First-principles data

r2SCAN shifted to the HSE06 gap with spin–orbit coupling run on Cs2KIrF6 (space group Fm-3m, #225) finished: refractive index at long wavelengths = 1.56, electronic permittivity = 2.43, refractive index at 589 nm = 1.57, Abbe number = 78, onset of direct absorption at 1 per μm = 7.36 eV, calculated onset above band gap = 2.98 eV
r2SCAN shifted to the HSE06 gap run on NpZn3As3 (space group R-3) finished: refractive index at long wavelengths = 3.71, electronic permittivity = 13.7, refractive index at 589 nm = 3.83, birefringence at long wavelengths = 0.186, birefringence at 589 nm = 0.385, onset of direct absorption at 1 per μm = 1.21 eV
r2SCAN+rVV10 shifted to the HSE06 gap run on Rb2ZrTeS2 (space group Cmcm, #63) finished: refractive index at long wavelengths = 2.26, electronic permittivity = 5.11, refractive index at 589 nm = 2.51, birefringence at long wavelengths = 0.193, birefringence at 589 nm = 0.317, onset of direct absorption at 1 per μm = 2.48 eV
r2SCAN+rVV10 shifted to the HSE06 gap run on C20H15AuN2Sn (space group C2/c, #15) finished: refractive index at long wavelengths = 1.80, electronic permittivity = 3.25, refractive index at 589 nm = 1.85, birefringence at long wavelengths = 0.058, birefringence at 589 nm = 0.061, Abbe number = 24
r2SCAN+rVV10 shifted to the HSE06 gap run on WMoTe2Se2 (space group P-6m2) finished: refractive index at long wavelengths = 3.74, electronic permittivity = 14.0, refractive index at 589 nm = 4.18, birefringence at long wavelengths = 0.788, birefringence at 589 nm = 0.835, onset of direct absorption at 1 per μm = 1.61 eV
r2SCAN shifted to the HSE06 gap run on NbAsO4 (space group P21, #4) finished: refractive index at long wavelengths = 1.98, electronic permittivity = 3.90, refractive index at 589 nm = 2.04, birefringence at long wavelengths = 0.117, birefringence at 589 nm = 0.137, Abbe number = 22
r2SCAN shifted to the HSE06 gap run on MgInAlO4 (space group P4122, #91) finished: refractive index at long wavelengths = 1.79, electronic permittivity = 3.20, refractive index at 589 nm = 1.81, birefringence at long wavelengths = 0.000, birefringence at 589 nm = 0.000, Abbe number = 46
r2SCAN shifted to the HSE06 gap run on Na3Cd2OsO6 (space group C2/m, #12) finished: refractive index at long wavelengths = 2.12, electronic permittivity = 4.48, refractive index at 589 nm = 2.28, birefringence at long wavelengths = 0.277, birefringence at 589 nm = 0.452, onset of direct absorption at 1 per μm = 2.59 eV
r2SCAN+rVV10 shifted to the HSE06 gap run on Tl2ScSbTe4 (space group P2/m) finished: refractive index at long wavelengths = 4.00, electronic permittivity = 16.0, refractive index at 589 nm = 5.83, birefringence at long wavelengths = 0.154, birefringence at 589 nm = 0.631, onset of direct absorption at 1 per μm = 1.57 eV
r2SCAN+rVV10 shifted to the HSE06 gap run on SrCa2BiP (space group P4/mmm, #123) finished: refractive index at long wavelengths = 3.50, electronic permittivity = 12.3, refractive index at 589 nm = 3.63, birefringence at long wavelengths = 0.293, birefringence at 589 nm = 0.231, onset of direct absorption at 1 per μm = 0.49 eV
r2SCAN+rVV10 shifted to the HSE06 gap run on RbTl2BSe3 (space group P21/m, #11) finished: refractive index at long wavelengths = 2.63, electronic permittivity = 6.92, refractive index at 589 nm = 3.05, birefringence at long wavelengths = 0.374, birefringence at 589 nm = 0.770, onset of direct absorption at 1 per μm = 2.16 eV
r2SCAN shifted to the HSE06 gap with spin–orbit coupling run on Bi3GaTe6 (space group Cmc21, #36) finished: refractive index at long wavelengths = 5.47, electronic permittivity = 30.0, refractive index at 589 nm = 3.52, birefringence at long wavelengths = 1.107, birefringence at 589 nm = 0.190, onset of direct absorption at 1 per μm = 0.58 eV